First-principles data

formula & symmetry & theory & result \\
\hline
Sr$_{2}$MoVO$_{6}$ & P4/mmm, no. 123 & LDA & volume of the unit cell (Z = 1) 114.4 Å³ \\
In$_{2}$PAs & R$\bar{3}$m, no. 166 & optB88-vdW & volume of the unit cell (hexagonal axes) 689.8 Å³; number of formula units Z 6 \\
cubic Cs$_{2}$HfBr$_{6}$ & - & optB88-vdW & volume of the unit cell (36 atoms) 1274 Å³ \\
FeNi$_{5}$Pt$_{8}$In$_{2}$ & Fmmm, no. 69 & MACE-MPA-0 (machine-learned potential) & volume of the unit cell (64 atoms) 932.9 Å³ \\